| compound | functional | remark | low-frequency dielectric constant |
|---|---|---|---|
| amorphous Si87Zn13 oxide | r2SCAN | a learned potential made the glass | 4.398 |
| melt-quenched amorphous In–Mg–Sn–Al–O (20 at.% In, 11.5 at.% Mg, 7 at.% Sn, 2.5 at.% Al and 59.1 at.% O) | r2SCAN | a learned potential made the glass | 13.079 |
| melt-quenched amorphous Hf–Zr–Y–Ti–O (22.1 at.% Hf, 6.5 at.% Zr, 3.7 at.% Y, 1.7 at.% Ti and 66 at.% O) | r2SCAN | a learned potential made the glass | 20.839 |
| melt-quenched amorphous Si–Ca–O–N (29.9 at.% Si, 10 at.% Ca, 40.9 at.% O and 19.2 at.% N) | r2SCAN | a learned potential made the glass | 8.050 |